Simulation summary

## Pb3CdSe4 (#166)
HSE06 with spin-orbit coupling results
signed inversion gap at the HSE06 level (positive if normal, negative if inverted): 0.47 eV
bandgap calculated using HSE06 with SOC: 0.47 eV